Cd4Mg2Se3STe2 (C2, no. 5) | r2SCAN | cell volume (Z = 2) 708.0 Å³
rocksalt scandium monoantimonide (Fm-3m, no. 225) | HISS | cell volume (8 atoms) 202.3 Å³
CaY2ZrO6 (R3, no. 146) | HSE06 | cell volume (hexagonal axes) 420.7 Å³ | number of formula units Z 3
Mn2CO (R-3m) | PET-OMat-S (machine-learned potential) | cell volume (hexagonal axes) 124.6 Å³ | number of atoms in the cell 12 | volume per atom 10.38 Å³
Na2BaS2 (I4/mmm, no. 139) | BEEF-vdW | cell volume (Z = 2) 255.0 Å³ | volume per atom 25.50 Å³
B19 VPt | MACE-MPA-0 (machine-learned potential) | cell volume 57.27 Å³ | number of formula units Z 2
Hf3TaN (Pm-3m, no. 221) | TM | cell volume (Z = 1) 86.17 Å³
NbCuAl (I4mm, no. 107) | MACE-MPA-0 (machine-learned potential) | cell volume (6 atoms) 87.72 Å³